Simulation summary

## VAu5 [Cmmm], (010) surface, ending in 2 Au over VAu
DFT (r2SCAN) results
mean of the two principal surface stresses (tension positive): 2.0 N/m

## Rb3TiCl4F2 [#139]
r²SCAN+U+rVV10 results
F 2p electron count per atom (filled states): 5.6
fluorine 2p band centre (filled states only, valence band top at zero): -4.81 eV

## Ge2S3Te [#6]
DFT (r2SCAN) results
electronic density of states near the Fermi level (within about 0.2 eV): 0.236 states/eV per atom

## LiAgGa2S4 [#121]
PBE0 results
calculated E_g: 3.30 eV

## PbTaSbO6 [P-31c], 121Sb Mössbauer spectrum
DFT (r2SCAN) results
isomeric shift of Sb referred to InSb: 7.97 mm/s
Mössbauer quadrupole coupling of antimony: -0.66 mm/s
EFG V_zz (Sb): 1.51 ×10²¹ V/m²
Sb-site field-gradient asymmetry parameter: 0.00

## Ba4CaSb3O12 [#229]
DFT (r2SCAN) results
mean Bader atomic volume of barium: 22.6 Å3
mean Bader atomic volume of calcium: 10.6 Å3
mean Bader atomic volume of antimony: 9.8 Å3
mean Bader atomic volume of oxygen: 13.8 Å3

## FePd [#141], +1% biaxial strain in the (001) plane
DFT (r2SCAN) results
remark: without LO-TO splitting
highest-frequency Γ mode without LO–TO splitting: 218 cm⁻¹

## Cs2GaP3O10 [#14]
DFT (r2SCAN) results
shortest P–O bond length: 1.48 Å
shortest Ga–O bond length: 1.93 Å
shortest Cs–O bond length: 3.00 Å

## Ge4Sb2Te7 [R-3m]
r²SCAN+rVV10 results
calculated smallest same-k valence-to-conduction gap with SOC: 0.07 eV

## Ni2Si [Pmmn]
DFT (r2SCAN) results
dimensionless electron–phonon coupling (EPC) strength λ: 0.19
Σλ_ν/λ for the three lowest phonon branches (ν = 1–3): 33 %
superconducting transition temperature: 0.00 K
T_c (anisotropic): 0.00 K
electronic heat capacity coefficient renormalised by electron-phonon coupling: 3.0 mJ/(K² mol of formula units)
total density of states at E_F (spin up + spin down): 0.35 per eV per atom

## I4/mcm CuAl2(110) on P21/c As2Se3(010)
r²SCAN+rVV10 results
remark: this method failed a lab check: work of separation
work of separation W_sep: 0.67 J/m2

## Gd4TiO4Se4 [#12]
DFT (r2SCAN) results
mean Bader effective charge Q_B of Gd: 2.04 e
mean Bader effective charge Q_B of Ti: 1.98 e
mean Bader effective charge Q_B of O: -1.34 e
mean Bader effective charge Q_B of Se: -1.20 e

## (COS)(PF5)7 [P3m1]
DD-r²SCANH results
calculated E_g: 10.04 eV

## Cs2MgGeO4 [#7]
DFT (r2SCAN) results
O 2p electron count per atom (filled states): 5.3
oxygen 2p band centre (filled states only, valence band top at zero): -1.46 eV

## NiSnTeO6 [#163], at 300 K
r²SCAN+U results
phononic part of the thermal conductivity for heat flow along the crystallographic a axis: 24 W/(m K)
κ_ph ∥ b: 24 W/(m K)
lattice part of the thermal conductivity along c: 25 W/(m K)

## Ag2ZnGa2 [#36]
DFT (r2SCAN) results
resistivity–mean free path product along the worst axis: 17.4 ×10⁻¹⁶ Ω m²

## phenakite-type Li2BeF4, at 300 K
DFT (r2SCAN) results
third-order anharmonic force in classically sampled thermal configurations as a percent of the harmonic force: 21
four-phonon percentage of the total scattering rate of heat-carrying phonons: 20
percentage of lattice thermal conductivity from wave-like tunnelling: 19

## La6NiIr2Pt [#146]
DFT (r2SCAN) results
E_f: -0.66 eV per atom

## TlSnBr5 [#15]
r²SCAN+rVV10 results
Br 4p electron count per atom (filled states): 5.3
bromine 4p band centre (filled states only, valence band top at zero): -1.66 eV

## Na4ScPu3Se8 [R-3m]
r²SCAN+rVV10 results
m* of holes parallel to the (001) plane: 40 m_e

## MgAu2Zn [I-4m2]
DFT (r2SCAN) results
resistivity–mean free path product along the worst axis: 17.6 ×10⁻¹⁶ Ω m²

## CuGa3As2Se2 [#115], antisite Ga on the Cu sublattice (Ga(Cu)), in the growth that favours it most
r²SCAN with HSE06 band edges results
remark: further charges may be stable
E_f(q = +2, E_F = E_VBM): -0.23 eV
E_f(q = +1, E_F = E_VBM): 0.72 eV
E_f(q = 0, E_F = E_VBM): 1.68 eV

## amorphous SiNH (atomic ratio Si:N:H = 70:22:8, 2.144 g/cc)
r²SCAN+rVV10 results
remark: a learned potential made the glass; this method failed its lab check; its conductivities tend to be low
Allen–Feldman thermal conductivity κ_AF at T = 600 K: 0.705 W/(m K)

## LaAlWO6 [P312], Ce substituting for La, 1 in 6
DFT-PBEsol results
remark: doubtful: the moment doesn't fit the electron count, so bands are partly filled on this k-mesh
total magnetic moment per cell: 0.871 μ_B
maximum local spin moment: 0.801 μ_B